First-principles data

[DFT-HSE06] WPt₅ [P4/mmm]: atomic volume = 15.2 Å^3/atom
[HISS] Ca₃La₃As₂PS₃ [Cm]: compression modulus = 62 GPa
[DFT-PBEsol] ScAlTa₂O₈ [P2/m]: ΔE_f = -3.10 eV/atom
[DFT-r2SCAN] Zr₂CoRhAs₂ [Pm]: distance to the convex hull = 20 meV/atom, E_coh = 5.56 eV/atom, crystal density = 7.81 g cm⁻³
[MACE-MPA-0 (machine-learned potential)] Cd₂PdCuP₂ [P-6m2]: lowest optical phonon frequency at Γ (imaginary shown as negative) = -104.0 cm-1
[DFT-HSE06] Ta₂V₄O₉ [P-3c1]: calculated VBM–CBM gap = 2.54 eV
[r²SCAN+rVV10 shifted to the HSE06 gap] Tl₂YScTe₄ [P2/m]: refractive index n_b at 589 nm = 3.74, n(589 nm) for E ⊥ bc = 3.75, refractive index n in the crystallographic c direction at λ = 589 nm = 3.83
[r²SCAN+rVV10] IrBrCl₂ [Cm]: ΔE_f = -0.63 eV/atom
[DD-PBE0] FrAgCu₂Se₂ [C2/m], +2% biaxial strain in the (010) plane: calculated minimum direct band gap = 3.134 eV
[DFT-r2SCAN] SrNi₃Zn₂ [P6/mmm]: ε_1 at 633 nm = -8.4, ε_2 at 633 nm = 13
[DFT-PBEsol] Zr₂MgAl [Pmmm]: atomic volume = 20.0 Å^3/atom
[DFT-HSE06] PrRh₃C [Pm-3m], mobile electrons: maximum power factor divided by relaxation time at 300 K = 0.49 ×10¹⁰ W/(m K² s), maximum power factor divided by relaxation time at 600 K = 1.9 ×10¹⁰ W/(m K² s), maximum power factor divided by relaxation time at 900 K = 3.5 ×10¹⁰ W/(m K² s)
[DFT-PBEsol] Y₂LuScO₆ [P2₁/c] (remark: doubtful): CBM effective mass = 2.53 m_0
[PET-MAD-S 1.6 (machine-learned potential)] MgLaAgSi₂ [I-4m2] (remark: without LO-TO splitting): highest optical phonon frequency at Γ = 389 cm-1
[DFT-r2SCAN] Ca₆EuO(PO₄)₄ [R-3m]: distance to the convex hull = 5 meV/atom, E_coh = 5.87 eV/atom, crystal density = 3.66 g cm⁻³
[r²SCAN+U] Mn2Si2O7 [C2/m]: conduction-band density-of-states effective mass = 1.9 m_0, N_C (300 K) = 6.6e+19 per cm³, CB1–CB2 separation within the CBM spin channel = 2.45 eV, m_h* = 4.5 m_0, effective hole mass for density of states calculations = 6.6 m_0, effective density of states at the valence band edge at 300 K = 4.2e+20 per cm³